Simulation summary

| Compound | Space group | Method | Reflectivity (450 nm) [%] | Reflectivity (550 nm) [%] | Reflectivity (633 nm) [%] | Reflectivity (650 nm) [%] |
|---|---|---|---|---|---|---|
| C15 Laves phase GdRu2 | - | r2SCAN | 61 | 71 | 71 | 71 |
| Mg2Ni2Al | C2/c | r2SCAN | 55 | 58 | 61 | 62 |